| Crystal | Symmetry | Functional | Result | experimental value |
|---|---|---|---|---|
| CaCdSn | P-62m | r2SCAN meta-GGA | shear modulus 31.6 GPa; Young's modulus 77.7 GPa; Poisson ratio 0.23; density 5.67 g/cm³; hydrostatic bulk modulus 47.9 GPa; universal anisotropy index 0.05 | - |
| K2CuSc5Ta2W6O32 | P2 | r2SCAN meta-GGA | shear modulus 47 GPa; Young's modulus 124 GPa | - |
| La2ON | R-3m, rhombohedral | r2SCAN meta-GGA | shear modulus 67.5 GPa; Young's modulus 173 GPa; Poisson ratio 0.28; density 7.19 g/cm³; hydrostatic bulk modulus 132 GPa; universal anisotropy index 0.11 | - |
| Cd4Te2SeS | R3m, rhombohedral | r²SCAN+rVV10 | shear modulus 14 GPa; Young's modulus 39 GPa | - |
| InAlSb2 | I-42d, tetragonal | r²SCAN+rVV10 | shear modulus 27.2 GPa; Young's modulus 69.4 GPa; Poisson ratio 0.28; density 5.05 g/cm³; hydrostatic bulk modulus 51.8 GPa; universal anisotropy index 0.53 | - |
| BaYCo4P4 | P4/mmm | r2SCAN meta-GGA | shear modulus 70.4 GPa; Young's modulus 173 GPa; Poisson ratio 0.23; density 6.12 g/cm³; hydrostatic bulk modulus 104 GPa; universal anisotropy index 0.44 | - |
| KAg3Se2 | C2/m | r2SCAN meta-GGA | shear modulus 11.4 GPa; Young's modulus 30.6 GPa; Poisson ratio 0.35; density 5.96 g/cm³; hydrostatic bulk modulus 32.1 GPa; universal anisotropy index 1.9 | - |
| rock-salt hafnium nitride | - | r2SCAN meta-GGA | shear modulus 164 GPa; Young's modulus 413 GPa | shear modulus = 202 GPa (cubic), Young's modulus = 464 GPa (NaCl type) |
| CsSbBrF3 | P-1, triclinic | r2SCAN meta-GGA | shear modulus 7.0 GPa; Young's modulus 18.2 GPa; Poisson ratio 0.30; density 4.35 g/cm³; hydrostatic bulk modulus 14.9 GPa; universal anisotropy index 0.61 | - |
| Y3Al3Mo2O12 | Ia-3d, cubic | r²SCAN+U | shear modulus 78 GPa; Young's modulus 203 GPa | - |
| Cu2ScCrO4 | P-3m1, trigonal | r²SCAN+U | shear modulus 55.7 GPa; Young's modulus 150 GPa; Poisson ratio 0.35; density 5.05 g/cm³; hydrostatic bulk modulus 153 GPa; universal anisotropy index 2.8 | - |
| CuAu4 | I4/mmm, tetragonal | r2SCAN meta-GGA | shear modulus 20.3 GPa; Young's modulus 58.4 GPa; Poisson ratio 0.44; density 17.3 g/cm³; hydrostatic bulk modulus 155 GPa; universal anisotropy index 3.4 | - |
| Hf4GaN2 | Cmcm, orthorhombic | r2SCAN meta-GGA | shear modulus 104 GPa; Young's modulus 266 GPa; Poisson ratio 0.27; density 12.9 g/cm³; hydrostatic bulk modulus 193 GPa; universal anisotropy index 0.43 | - |
| La2PSe | R-3m | r²SCAN+rVV10 | shear modulus 43.4 GPa; Young's modulus 110 GPa; Poisson ratio 0.26; density 5.77 g/cm³; hydrostatic bulk modulus 76.8 GPa; universal anisotropy index 1.4 | - |
| La4Ir3 | I-43d | r2SCAN meta-GGA | shear modulus 19.5 GPa; Young's modulus 53.8 GPa; Poisson ratio 0.38; density 10.4 g/cm³; hydrostatic bulk modulus 72.9 GPa; universal anisotropy index 0.73 | - |
| Bi2Ir2O7 | Fd-3m | r2SCAN meta-GGA | shear modulus 89 GPa; Young's modulus 234 GPa | - |
| Sm3AlS6 | Cmc21, orthorhombic | r2SCAN meta-GGA | shear modulus 30 GPa; Young's modulus 80 GPa | - |
| Cu2Mg7S8 | P-3m1 | GGA-PBEsol | shear modulus 43 GPa; Young's modulus 110 GPa | - |
| ScZrRuZn | P4mm, tetragonal | r2SCAN meta-GGA | shear modulus 59.9 GPa; Young's modulus 154 GPa; Poisson ratio 0.29; density 7.08 g/cm³; hydrostatic bulk modulus 119 GPa; universal anisotropy index 0.16 | - |
| MoNiRh | Imm2, orthorhombic | r2SCAN meta-GGA | shear modulus 118 GPa; Young's modulus 309 GPa; Poisson ratio 0.31; density 10.8 g/cm³; hydrostatic bulk modulus 273 GPa; universal anisotropy index 1.0 | - |
| Y2Cu4Zn3Al | P-4m2 | r2SCAN meta-GGA | shear modulus 22.9 GPa; Young's modulus 63.6 GPa; Poisson ratio 0.39; density 6.50 g/cm³; hydrostatic bulk modulus 97.6 GPa; universal anisotropy index 2.6 | - |
| MgAl2Si2 | P-3m1, trigonal | r2SCAN meta-GGA | shear modulus 39.6 GPa; Young's modulus 99.9 GPa; Poisson ratio 0.26; density 2.34 g/cm³; hydrostatic bulk modulus 68.2 GPa; universal anisotropy index 0.43 | - |
| Ca2Ru3O8 | R-3m | r2SCAN meta-GGA | shear modulus 48 GPa; Young's modulus 130 GPa | - |
| ThGa2 | P6/mmm, hexagonal | r2SCAN meta-GGA | shear modulus 67.6 GPa; Young's modulus 166 GPa; Poisson ratio 0.23; density 9.27 g/cm³; hydrostatic bulk modulus 100 GPa; universal anisotropy index 0.31 | - |